According to r²SCAN+rVV10, B substituting for N in Ti4InBiN2 (space group P-6m2) (1 in 8) has a density of states N(E) averaged over approximately EF ± 0.4 eV of 0.608 states/eV per atom. According to DFT (PBEsol), SrSnS2 (space group P21/m) has a V/N of 25.6 Å³/atom. At the DFT (r2SCAN) level, a neutral Ti vacancy in orthorhombic CaTiO3 (space group Pnma) (Ti-rich) shows a total moment difference (final − initial) of 0.0 μ_B. According to HSEsol, the (101) face of tetragonal CoNi₂Ga₃ (space group P4/mmm) (10.7 Å thick layer) has a density of states N(E) averaged over approximately EF ± 0.2 eV of 0.301 states/eV per atom. According to BEEF-vdW, hexagonal BaNi₃Ga₂ (space group P6/mmm) has a V/N of 17.3 Å³/atom. According to hybrid DFT (HSE06), monoclinic KCrP₂SeS₆ (space group C2) has a calculated minimum vertical gap between the valence and conduction bands of 3.04 eV. At the DFT (r2SCAN) level, Ag2MnGaS4 (space group I-4) shows a shortest Ga–S bond length of 2.28 angstrom, a shortest Mn–S bond length of 2.34 angstrom and a shortest Ag–S bond length of 2.52 angstrom. At the r²SCAN shifted to the HSE06 gap level, cubic Cd₃ZnF₈ (space group Pm3̄m) shows a long-wavelength refractive index of 1.59, an electronic contribution to the dielectric constant of 2.52, an index of refraction n for 589 nm light of 1.60, an Abbe's number of 66, a photon energy at which the direct absorption coefficient reaches 1 μm⁻¹ of 6.04 eV and a calculated optical absorption onset relative to Eg of 0.80 eV. According to hybrid DFT (HSE06), triclinic Zn₃Ta₁₄S₂₄ (space group P1) has a calculated bandgap of 0.08 eV. At the DFT (r2SCAN) level, Bi2Pd3O8 (space group C2/m) shows a B0 of 135 GPa. At the hybrid DFT (HSE06) level, orthorhombic ScW₂B₄ (space group Immm) shows a V/N of 9.9 Å³/atom. At the HSE06+SOC level, holes in BaAg2MgV2O8 (space group P-3) shows a (S²σ/τ)_max at T = 300 K of 31 ×10¹⁰ W/(m K² s), a (S²σ/τ)_max at T = 600 K of 36 ×10¹⁰ W/(m K² s) and a (S²σ/τ)_max at T = 900 K of 35 ×10¹⁰ W/(m K² s).